First-principles data

r²SCAN run on V12PtSn3 (space group #47) finished: average volume per atom = 15.1 Å³/atom